DFT results

IrAgCs2Cl6 in Fm-3m was studied in MACE-MPA-0 (machine-learned potential), where its compression modulus equals 22 GPa. BiZnBa2Sb in P21/m was studied in r²SCAN+rVV10, where its average Bader volume per Ba atom equals 30.9 Å³, its average Bader volume per Zn atom equals 18.9 Å³, its average Bader volume per Bi atom equals 48.4 Å³ and its average Bader volume per Sb atom equals 54.1 Å³. BaSe2 in P63/mmc was studied in HSE06+D3, where its enthalpy of formation equals -1.41 eV/atom. Sc2Rh12P7 in P-6 was studied in r2SCAN, where its bare Drude plasma energy equals 2.23 eV, its minimum unscreened ħω_p over polarizations equals 1.85 eV, its first (lowest) plasmon energy equals 21.40 eV, its solar absorptance αs (opaque) equals 48 %, its visible light transmittance of a 10 nm film equals 22 % and its width of the hyperbolic frequency range equals 0.00 eV. Within r²SCAN+rVV10, cubic SrN2O6(100) covered by cubic Ge(100) is found to have a work of separation W_sep of 0.52 J/m², a shortest film–substrate distance of 2.19 Å and a potential step due to the interface dipole of 0.01 eV. Al2PbZrO6 in R3 was studied in SevenNet-l3i5+D3(BJ) (machine-learned potential), where its enthalpy of formation equals -2.66 eV/atom. A neutral O vacancy in ZnRh2O4 in Fd-3m (O-rich) was studied in r2SCAN, where its defect formation energy (no ionic relaxation) equals 3.67 eV and its variation of the total magnetic moment equals 0.0 μB. Within r2SCAN, Ir2Mg2B in Immm is found to have an elastic constant C11 of 286 GPa, an elastic constant C12 of 108 GPa, an elastic constant C13 of 65.8 GPa, an elastic constant C22 of 332 GPa, an elastic constant C23 of 89.4 GPa and an elastic constant C33 of 223 GPa. Within HSE06+D3, BSb in F-43m is found to have an enthalpy of formation of 0.28 eV/atom. Within r2SCAN, ZnCoLa in C2/m is found to have a number of electrons in occupied 5d states per La atom of 2.6, a La 5d-band center vs. EF (occupied states) of -1.96 eV, a number of electrons in occupied 4f states per La atom of 0.2, a La 4f-band center vs. EF (occupied states) of -1.38 eV, a number of electrons in occupied 3d states per Co atom of 7.9 and a Co 3d-band center vs. EF (occupied states) of -2.03 eV. SrNi3Ga2 in P6/mmm was studied in r2SCAN, where its compression modulus equals 111 GPa. SrPt2GeSb in P21/m was studied in r2SCAN, where its L* equals 79, its colour parameter a* equals 0.00, its color parameter b* equals 13 and its chroma in the CIE L*a*b* colour space equals 13. Si(100) with a Ni3Al overlayer was studied in r2SCAN, where its γ_int equals 0.30 J/m². Within r2SCAN, Ti2HfAs2 in P4/mbm is found to have an average Bader charge of Hf of 0.88 e, an average Bader charge of Ti of 1.18 e and an average Bader charge of As of -1.62 e. Within r²SCAN+rVV10, C3N3Cl3 in C2/c is found to have an enthalpy of formation of -0.05 eV/atom. NiPt2Fe in Cmmm was studied in rev-vdW-DF2, where its density of electronic states g(E) within roughly 0.4 eV on either side of the Fermi level equals 1.022 states/eV per atom, its spin polarisation near the Fermi level equals -51.53 % and its maximum site-projected spin moment equals 3.108 μB. Au substituting for Pd in ScPd in Pm-3m (1 in 16) was studied in r²SCAN+SOC, where its substitution energy E_sub equals 0.04 eV. Within r²SCAN+DMFT at 600 K with a fixed double counting, paramagnetic, Fe4AlGe in P3m1 (double counting: fixed, bands: r2scan, kelvin: 600) is found to have a gap in the paramagnetic DMFT spectral function of 0.0 eV, a largest long-time local moment (z component, paramagnetic DMFT) of 2.30 μB and a highest DMFT-calculated instantaneous local moment along the quantization axis of 2.62 μB. Hf3PuCe2N6 in C2/m was studied in r2SCAN, where its electronic density of states at the Fermi level N(EF) equals 0.58 per eV per atom. Within r2SCAN, PdZnF6 in R-3 (temp. 600 K) is found to have a lattice thermal conductivity along the a axis within a single 100 nm grain of 2.6 W m⁻¹ K⁻¹, a κL ∥ b (within one 100 nm grain) of 2.6 W m⁻¹ K⁻¹ and a phonon thermal conductivity in the c direction inside one 100 nm grain of 3.6 W m⁻¹ K⁻¹. BiPd14Mg in P4/mmm was studied in r2SCAN, where its PDOS(EF) of palladium 4d orbitals per eV per atom of Pd equals 1.13, its PDOS(EF) of bismuth 6s orbitals per eV per atom of Bi equals 0.11 and its PDOS(EF) of bismuth 6p orbitals per eV per atom of Bi equals 0.33. a-Zr17.5La10.5Hf7O64.9 was studied in r²SCAN+rVV10 (remark: a learned potential made the glass), where its mass density ρm equals 6.52 g/cm³. Within r²SCAN+U, ScCoNiF7 in Pna21 is found to have a maximum on-site magnetic moment of 2.64 μB, a μ_0M_s of 0.00 T and an energy gain of the FM state over the most stable alternative spin configuration of -9 meV per magnetic atom. Mg2CaBa in P4/mmm was studied in r2SCAN, where its Re(ε) at 633 nm equals -4.4 and its imaginary part of the relative permittivity at 633 nm equals 12.